DFT results

Compound  Symmetry  Theory  Magnetic moment [μB/formula unit]
Al3 C5 Hf3  R3m  DFT (r2SCAN)  0.00
Cl10 Sc7  C2/m  DFT (r2SCAN)  0.50